* NiAl₂TeO₆ [C2/c]: r²SCAN+U gap slope with pressure 16.8 meV/GPa, computed gap slope with log volume -2.00 eV, computed least direct gap slope with log volume -2.66 eV, log moment slope with log volume -0.02, hydrostatic bulk modulus 119 GPa
* Li3YSb2 [P-3m1]: r²SCAN+rVV10 shear modulus 37 GPa, Young's modulus 89 GPa